* Hf2WSiO8 [I-4m2, No. 119]: LAK conventional cell volume (Z = 2) 285.8 Å³, volume per atom 11.91 Å³
* Sc2ZrIn [P4/mmm, No. 123]: MACE-MPA-0 (machine-learned potential) conventional cell volume (4 atoms) 92.66 Å³, volume per atom 23.16 Å³
* Cr2Co3Ir3 [Fmmm]: SevenNet-l3i5 (machine-learned potential) conventional cell volume (Z = 4) 397.3 Å³, volume per atom 12.42 Å³
* Hf3MoW2C3N3 [P31m, No. 157]: MACE-MPA-0 (machine-learned potential) conventional cell volume 135.1 Å³, number of formula units Z 1, volume per atom 11.26 Å³
* Cu3AsS4 [P-43m]: DFT (PBE) conventional cell volume (Z = 1) 188.9 Å³
* Hf3Zr3Rh4Cu2 [I4/mmm, No. 139]: r2SCAN meta-GGA conventional cell volume 414.7 Å³, number of formula units Z 2
* Rh6Al2B [Fm-3m, No. 225]: r2SCAN+SOC conventional cell volume (36 atoms) 475.5 Å³
* UMn [I2_13, No. 199]: r2SCAN meta-GGA conventional cell volume (Z = 8) 280.6 Å³
* tantalum trialuminide (TaAl3) [Fm-3m, No. 225]: PBEsol+SOC conventional cell volume (Z = 4) 257.2 Å³
* Hf6Co4Si3Ge3 [Amm2, No. 38]: r2SCAN meta-GGA conventional cell volume 491.7 Å³, number of formula units Z 2, volume per atom 15.37 Å³
* Ba3Rh4In2 [C2/m, No. 12]: r2SCAN meta-GGA conventional cell volume 469.4 Å³, number of formula units Z 2
* La3MgAl2 [P-3m1, No. 164]: r2SCAN meta-GGA conventional cell volume 345.7 Å³, number of atoms in the cell 12
* LiAlBiNbO6 [Pm, No. 6]: vdW-DF-cx conventional cell volume (Z = 1) 118.7 Å³
* neodymium oxycyanamide (Nd2O2(CN2)) [P-3m1, No. 164]: r2SCAN meta-GGA conventional cell volume 109.9 Å³, number of atoms in the cell 7, volume per atom 15.70 Å³
* triiron silicide (Fe3Si) [Pm-3n, No. 223]: PET-OMat-S (machine-learned potential) conventional cell volume 90.88 Å³, number of atoms in the cell 8
* SrCa2Zn2 [Cmmm, No. 65]: rev-vdW-DF2 conventional cell volume (10 atoms) 314.2 Å³
* Ge3Si3N8 [P-6]: PET-OMat-S (machine-learned potential) conventional cell volume 162.5 Å³, number of atoms in the cell 14
* Zn5Ni2O9 [I4_1/acd, No. 142]: r2SCAN+U conventional cell volume (Z = 8) 1286 Å³
* SrCa2SnO [P4/mmm, No. 123]: r2SCAN meta-GGA conventional cell volume 120.3 Å³, number of formula units Z 1, volume per atom 24.05 Å³
* MgTiGa2 [P4/mmm]: r2SCAN meta-GGA conventional cell volume (4 atoms) 66.68 Å³
* GeSi3 [Pmc2_1, No. 26]: r2SCAN meta-GGA conventional cell volume 165.4 Å³, number of formula units Z 2
* murashkoite (iron(III) phosphide): r2SCAN meta-GGA conventional cell volume 90.72 Å³, number of atoms in the cell 8
* In4Al2P3Sb3 [Cm, No. 8]: r2SCAN meta-GGA conventional cell volume (24 atoms) 674.3 Å³
* rock-salt TiC [Fm-3m]: revTPSS conventional cell volume (8 atoms) 80.48 Å³, volume per atom 10.06 Å³
* ordered BaAs0.25P2.75 [P1, No. 1]: HSE06 hybrid DFT conventional cell volume 408.8 Å³, number of atoms in the cell 16
* Ba14Ag14Sb13N [P3, No. 143]: HSEsol conventional cell volume 1263 Å³, number of atoms in the cell 42, volume per atom 30.08 Å³
* Pb2Sn2S3Te [Cm]: r2SCAN meta-GGA conventional cell volume 448.9 Å³, number of formula units Z 2, volume per atom 28.06 Å³
* Ru3NiCo3 [R3m]: DFT (PBEsol) conventional cell volume (hexagonal axes) 247.7 Å³, number of formula units Z 3, volume per atom 11.79 Å³
* Ir2Cu2Ni [C2/m, No. 12]: HSE06 hybrid DFT conventional cell volume (10 atoms) 129.9 Å³
* ordered In0.2Al0.6Ga0.2P0.2As0.8 [Cm, No. 8]: r2SCAN meta-GGA conventional cell volume (20 atoms) 467.1 Å³
* Nd2Tb4O8(O2) [P2/m]: r2SCAN+rVV10 conventional cell volume (Z = 2) 446.1 Å³
* TePI [P3m1, No. 156]: DFT-LDA conventional cell volume 85.19 Å³, number of atoms in the cell 3, volume per atom 28.40 Å³